Simulation summary

With r²SCAN+U, we obtain for MnV3Sb2(PO4)6 (P1) a stiffness coefficient c24 of -2.1 GPa, a stiffness coefficient c25 of -2.8 GPa, a stiffness coefficient c26 of -1.7 GPa, a stiffness coefficient c34 of 0.0 GPa, a stiffness coefficient c35 of -2.3 GPa and a stiffness coefficient c36 of 0.0 GPa. Calculations on MnNiRuGa (F-43m) with r2SCAN yield a stiffness coefficient c11 of 273 GPa, a stiffness coefficient c12 of 154 GPa and a stiffness coefficient c44 of 121 GPa. With r2SCAN, we obtain for NiCr3S6 (R-3) a stiffness coefficient c15 of -7.1 GPa. With r2SCAN, we obtain for barium oxalate (P-1) a stiffness coefficient c44 of 30.1 GPa, a stiffness coefficient c55 of 22.3 GPa, a stiffness coefficient c66 of 23.6 GPa, a stiffness coefficient c14 of -7.0 GPa, a stiffness coefficient c15 of -11.6 GPa and a stiffness coefficient c16 of -10.4 GPa. With r²SCAN+U+rVV10, we obtain for Rb3VCl6 (C2/c) a stiffness coefficient c46 of -0.3 GPa. With r2SCAN, we obtain for AgCuS4 (P2/c) a stiffness coefficient c11 of 87.1 GPa, a stiffness coefficient c12 of 34.1 GPa, a stiffness coefficient c13 of 41.6 GPa, a stiffness coefficient c22 of 44.7 GPa, a stiffness coefficient c23 of 32.5 GPa and a stiffness coefficient c33 of 88.4 GPa. Calculations on SrMgPd2 (R-3m) with r2SCAN yield a stiffness coefficient c11 of 97.0 GPa, a stiffness coefficient c12 of 36.1 GPa, a stiffness coefficient c13 of 23.7 GPa, a stiffness coefficient c33 of 69.5 GPa, a stiffness coefficient c44 of 18.2 GPa and a stiffness coefficient c14 of 0.0 GPa. With r2SCAN, we obtain for ordered Sc5Ge1.5Si1.5 (P-62m) a stiffness coefficient c11 of 216 GPa, a stiffness coefficient c12 of 51.6 GPa, a stiffness coefficient c13 of 36.7 GPa, a stiffness coefficient c33 of 157 GPa and a stiffness coefficient c44 of 70.3 GPa. With r2SCAN, we obtain for Sc2NiAuC (P4/mmm) a stiffness coefficient c11 of 248 GPa, a stiffness coefficient c12 of 52.3 GPa, a stiffness coefficient c13 of 91.3 GPa, a stiffness coefficient c33 of 309 GPa, a stiffness coefficient c44 of 52.0 GPa and a stiffness coefficient c66 of 49.7 GPa. Calculations on ScCrMn (I2_12_12_1) with r2SCAN yield a stiffness coefficient c44 of 64.8 GPa, a stiffness coefficient c55 of 54.5 GPa and a stiffness coefficient c66 of 24.4 GPa. Calculations on ScPdCu (Cmcm) with r2SCAN yield a stiffness coefficient c44 of 32.8 GPa, a stiffness coefficient c55 of 55.3 GPa and a stiffness coefficient c66 of 36.3 GPa. With r²SCAN+U and HSE06, we obtain for Mn2FeNbO6 (R3) a stiffness coefficient c15 of 0.7 GPa. Calculations on C11H10N4O3 (P-1) with r²SCAN+rVV10 yield a stiffness coefficient c44 of 17.6 GPa, a stiffness coefficient c55 of 8.1 GPa, a stiffness coefficient c66 of 16.1 GPa, a stiffness coefficient c14 of 2.4 GPa, a stiffness coefficient c15 of -4.2 GPa and a stiffness coefficient c16 of 16.9 GPa. With r²SCAN+rVV10, we obtain for MnGe6Se8 (R-3) a stiffness coefficient c15 of 1.2 GPa. Calculations on Sc4GeTe3 (Cmmm) with r2SCAN yield a stiffness coefficient c44 of 32.6 GPa, a stiffness coefficient c55 of 65.5 GPa and a stiffness coefficient c66 of 32.3 GPa. Calculations on TaNi2Zn (Fm-3m) with r2SCAN yield a stiffness coefficient c11 of 246 GPa, a stiffness coefficient c12 of 190 GPa and a stiffness coefficient c44 of 91.5 GPa.